Computed values

At the DFT-r2SCAN level, BiRhO3 [No. 63] shows an atomic volume of 12.2 Å3/atom. At the OFR2 level, MnCuCoAl [F-43m] shows an atomic volume of 12.0 Å3/atom. At the Meep, on r²SCAN level, YAu3Ga2 [No. 62] shows a 365 nm extinction ratio as a wire-grid polarizer of 28.7 dB and a pass-axis transmittance of the wire grid at 365 nm of 68 %. According to DFT-r2SCAN, ZnGa3ON3 [No. 1] has an energy separation between the two highest valence bands of 0.33 eV. At the SevenNet-0 (machine-learned potential) level, Sr2BiSbO6 [No. 148] shows a θD from elastic constants of 353.4 K. At the PET-MAD-S 1.6 (machine-learned potential) level, CdZrZnSn [No. 47] shows a wavenumber of the lowest-lying optical phonon at the Brillouin zone centre (negative if imaginary) of 92.31 1/cm. At the r²SCAN shifted to the HSE06 gap level, BiGaRh2S6 [P21/m] shows a theoretical absorption edge offset above Eg of 0.36 eV, a direct absorption onset at α = 10 μm⁻¹ of 2.20 eV, an absorption coefficient at 589 nm from direct transitions of 5.4 per μm and a limiting efficiency of a 0.5-micrometre-thick solar cell based on the direct absorption spectrum of 17.9 %. At the r²SCAN+rVV10 with HSE06 band edges level, Br on Cl's site in C11H16Cl3N5Pd [P-1] (site 2i at 0.28 0.17 0.53, in equilibrium with the phases into which the crystal would decompose) shows a charge-state 0 formation energy (EF at the VB maximum) of -0.02 eV. According to DFT-HSE06, K2CeCrSe4 [No. 10] has a theoretical minimum direct band gap of 1.60 eV. According to GLLB-SC, chalcopyrite copper aluminum selenide (+1.5% biaxial strain parallel to (100)) has a conduction-band effective mass of 0.15 mₑ. According to DFT-PBEsol, HfFe2In [No. 123] has a D(E) averaged from about 0.2 eV below to about 0.2 eV above EF of 1.019 states/eV per atom, an average Fermi velocity of 1.699 10⁵ m/s, a degree of spin polarisation around EF of -78.03 %, a largest single-site spin moment (m_max) of 0.638 μB, a MAE density (easy axis if positive) of 0.281 MJ/m³ and an orbital magnetic moment μL of the most magnetic species of 0.030 μB. At the DFT (LDA) level, FeRh4ZnPb2 [P4/mmm] shows a D(E) averaged from about 0.2 eV below to about 0.2 eV above EF of 0.748 states/eV per atom, a degree of spin polarisation around EF of -63.26 % and a largest single-site spin moment (m_max) of 3.112 μB. At the r²SCAN, harmonic level, Ca3GdAgPd11O16 [No. 8] shows a lowest Γ-point optical phonon frequency (r2SCAN, negative if imaginary) of 98 1/cm, an ω_max(Γ) (r2SCAN, no LO-TO splitting) of 584 1/cm, a lowest phonon frequency at cell-doubling wave vectors from r2SCAN (negative values denote imaginary modes) of 57 1/cm, a r²SCAN minimum phonon frequency (negative if imaginary, otherwise set to 0) of 0 1/cm, a highest r2SCAN phonon frequency of 590 1/cm and a r²SCAN mean phonon frequency of 311 1/cm. At the DFT-r2SCAN level, CsMg(BF4)3 [No. 167] shows a crystal density of 2.88 g/cm^3, an energy relative to the most stable decomposition products of 3 meV per atom and an atomisation energy per atom of 5.13 eV/atom. According to r²SCAN+rVV10 with HSE06 band edges, cubic Dy2O3(110) on cubic Gd2O3(110) (remark: 4f levels left out) has a valence band step from Gd2O3 to Dy2O3 of -0.05 eV and a conduction band step from Gd2O3 to Dy2O3 of 0.05 eV. According to DFT-HSE06, TaNb2Au6Ga3 [No. 65] has an atomic volume of 17.0 Å3/atom. At the DFT-r2SCAN level, Na2ZnCl4 [Pnma] shows a dimensionless Fröhlich coupling strength for electrons of 2.82, an Eb (electron polaron) of 89 meV, an electron-polaron mass m_pol of 0.83 mₑ, a hole Fröhlich coupling constant of 6.70 and an average longitudinal optical (LO) phonon energy of 30 meV. At the DFT-r2SCAN level, La3C [R-3m] (on the lattice of Y3C) shows a D(E) averaged from about 0.2 eV below to about 0.2 eV above EF of 1.055 states/eV per atom, an average Fermi velocity of 2.937 10⁵ m/s, a Drude plasma energy ħω_p averaged over directions of 3.843 eV, an unscreened plasma energy in the basal plane of 3.832 eV, a c-axis Drude plasma frequency of 3.866 eV and a directionally averaged resistivity–mean free path product of 13.08 10⁻¹⁶ Ω m². At the DFT-r2SCAN level, La3BeInS7 [P63] shows an elastic tensor component C11 of 97.6 GPa, an elastic tensor component C12 of 33.0 GPa, an elastic tensor component C13 of 37.5 GPa, an elastic tensor component C33 of 78.3 GPa and an elastic tensor component C44 of 33.0 GPa. At the DFT-HSE06 level, a manganese-for-silicon substitution in amorphous Si40N40O20 (site-to-site average) (remark: this method missed its lab check in oxides; a learned potential made the glass) shows a vertical charge transition level above the VBM, charge +1 to 0 of 1.45 eV, an energy separation from the vertical +1 → 0 level up to the conduction band edge of 3.34 eV, a vertical charge transition level above the VBM, charge 0 to -1 of 2.50 eV, an energy separation from the vertical 0 → -1 level up to the conduction band edge of 2.18 eV, a vertical charge transition level above the VBM, charge -1 to 0 of 0.82 eV and an energy separation from the vertical -1 → 0 level up to the conduction band edge of 3.96 eV. According to r²SCAN+U+rVV10 shifted to the HSE06 gap, C2H14F4N2O2V [No. 2] has a refractive index n at 12° from [010] (λ = 589 nm) of 1.50, an index of refraction at 589 nm approximately perpendicular to the bc-plane of 1.52 and a refractive index at 589 nm at 32° to the c axis of 1.63. At the LDA (VWN) level, Au12Zn3Cu [No. 229] (remark: doubtful: the k-mesh, or the interpolation on it, may be too coarse) shows a D(E) averaged from about 0.4 eV below to about 0.4 eV above EF of 0.336 states/eV per atom. According to SCAN, Pd3Mg [No. 139] (remark: doubtful: it includes the strain energy of another functional's geometry) has a ΔEf of -0.48 eV/atom. According to DFT-PBEsol, LaAgGa2Al [Imm2] has a D(E) averaged from about 0.2 eV below to about 0.2 eV above EF of 0.258 states/eV per atom, a Hill shear modulus of 42.19 GPa, a Hill-averaged Young's modulus of 108.5 GPa, a Drude plasma energy ħω_p averaged over directions of 3.910 eV, a directionally averaged resistivity–mean free path product of 23.04 10⁻¹⁶ Ω m² and a ν_VRH of 0.285.